{"formula": "triclinic C24H32N2O4", "sg": "P-1, #2", "xc": "r²SCAN+rVV10", "carbon 2p occupation number per atom": 2.8, "occupied C 2p band center relative to the valence band maximum [eV]": -5.22, "hydrogen 1s occupation number per atom": 0.7, "occupied H 1s band center relative to the valence band maximum [eV]": -5.17, "oxygen 2p occupation number per atom": 4.6, "occupied O 2p band center relative to the valence band maximum [eV]": -3.73}
{"formula": "orthorhombic IrGa2BiO8", "sg": "Cmmm, #65", "xc": "r²SCAN", "bismuth 6s occupation number per atom": 1.1, "occupied Bi 6s band center relative to the valence band maximum [eV]": -9.46, "bismuth 6p occupation number per atom": 1.1, "occupied Bi 6p band center relative to the valence band maximum [eV]": -5.07, "gallium 4s occupation number per atom": 0.5, "occupied Ga 4s band center relative to the valence band maximum [eV]": -6.69}
{"formula": "orthorhombic Ru4Hf3P4", "sg": "Immm, #71", "xc": "r²SCAN", "hafnium 5d occupation number per atom": 3.1, "mean energy of the filled hafnium 5d states measured from the Fermi level [eV]": -3.31, "ruthenium 4d occupation number per atom": 7.3, "mean energy of the filled ruthenium 4d states measured from the Fermi level [eV]": -3.10, "phosphorus 3p occupation number per atom": 3.5, "mean energy of the filled phosphorus 3p states measured from the Fermi level [eV]": -5.36}
{"formula": "orthorhombic SnSr2Si", "sg": "Amm2, #38", "xc": "r²SCAN", "tin 5s occupation number per atom": 1.6, "mean energy of the filled tin 5s states measured from the Fermi level [eV]": -7.63, "tin 5p occupation number per atom": 3.6, "mean energy of the filled tin 5p states measured from the Fermi level [eV]": -2.38, "silicon 3p occupation number per atom": 3.6, "mean energy of the filled silicon 3p states measured from the Fermi level [eV]": -2.26}
{"formula": "monoclinic Al6Ga2Hf", "sg": "C2/m, #12", "xc": "r²SCAN", "hafnium 5d occupation number per atom": 3.5, "mean energy of the filled hafnium 5d states measured from the Fermi level [eV]": -2.34, "gallium 4s occupation number per atom": 1.1, "mean energy of the filled gallium 4s states measured from the Fermi level [eV]": -6.25, "gallium 4p occupation number per atom": 2.1, "mean energy of the filled gallium 4p states measured from the Fermi level [eV]": -4.08}
{"formula": "RbYW2O8", "sg": "C2/c", "xc": "r²SCAN", "rubidium 4p occupation number per atom": 6.0, "occupied Rb 4p band center relative to the valence band maximum [eV]": -8.00, "yttrium 4d occupation number per atom": 1.1, "occupied Y 4d band center relative to the valence band maximum [eV]": -2.57, "tungsten 5d occupation number per atom": 3.1, "occupied W 5d band center relative to the valence band maximum [eV]": -3.73}
{"formula": "Cr2MnPt9", "sg": "P4/mmm", "xc": "r²SCAN", "chromium 3d occupation number per atom": 4.9, "mean energy of the filled chromium 3d states measured from the Fermi level [eV]": -2.06, "manganese 3d occupation number per atom": 5.5, "mean energy of the filled manganese 3d states measured from the Fermi level [eV]": -2.92, "platinum 5d occupation number per atom": 9.0, "mean energy of the filled platinum 5d states measured from the Fermi level [eV]": -3.60}
{"formula": "cubic WGdBaKO6", "sg": "F-43m, #216", "xc": "r²SCAN", "potassium 3p occupation number per atom": 6.0, "occupied K 3p band center relative to the valence band maximum [eV]": -11.68, "barium 5p occupation number per atom": 5.9, "occupied Ba 5p band center relative to the valence band maximum [eV]": -10.94, "gadolinium 5d occupation number per atom": 1.3, "occupied Gd 5d band center relative to the valence band maximum [eV]": -2.60}